First-principles data

With r2SCAN, we obtain for BiHfZrO6 (Cmm2) a r2SCAN gap without SOC of 0.66 eV.
With r2SCAN, we obtain for monoclinic C₄H₈CdO₆ (No. 14) a r2SCAN gap without SOC of 5.06 eV.
With r2SCAN, we obtain for NH4Zn(NH3)PO4 (P21/c) a r2SCAN gap without SOC of 4.87 eV.
With r2SCAN, we obtain for monoclinic BaInTaO₅ (No. 15) a r2SCAN gap without SOC of 3.23 eV.